DFT results

When a sheet of SnSSe (space group P3m1) (3 layers) is calculated with PBE+D3, the cleavage energy is 0.3 J/m2.
When a sheet of Sn2GeSSe5 (space group Cm) (3 layers) is calculated with r2SCAN+D3(BJ), the cleavage energy is 0.3 J/m2.
We ran PET-OMat-S+D3(BJ) (machine-learned potential) on an isolated sheet of CaCl4Mg (space group P2/m) (2 layers) and found that its cleavage energy is 0.2 J/m2.
When an isolated sheet of NbSSe (space group P-3m1) (2 layers) is calculated with PBE+D3(BJ), the cleavage energy is 0.5 J/m2.
We ran PBE+D3(BJ) on an isolated sheet of HfSe4Ta (space group P2/m) (3 layers) and found that its cleavage energy is 0.6 J/m2.
When a sheet of InScTe3 (space group Cm) (1 layer) is calculated with PBE+D3(BJ), the cleavage energy is 0.4 J/m2.
When an isolated sheet of BiSb3SeTe5 (space group Cm) (2 layers) is calculated with PBE+D3(BJ), the cleavage energy is 0.5 J/m2.
We ran PBE+D3(BJ) on an isolated sheet of HfS2Se2Sn (space group P2/m) (1 layer) and found that its cleavage energy is 0.4 J/m2.
When an isolated sheet of Br3N3PdTa2 (space group Cm) (1 layer) is calculated with PBE+D3(BJ), the cleavage energy is 0.4 J/m2.
We ran r2SCAN+rVV10 on a sheet of MnPS3 (space group C2/m) (2 layers) (remark: not the ground state) and found that its cleavage energy is 0.3 J/m2.
We ran PBE+D3(BJ) on an isolated sheet of MoSTe (space group P-3m1) (3 layers) and found that its cleavage energy is 0.6 J/m2.
When a sheet of ZrSSe (space group R3m) (1 layer) is calculated with DFT-LDA, the cleavage energy is 0.3 J/m2.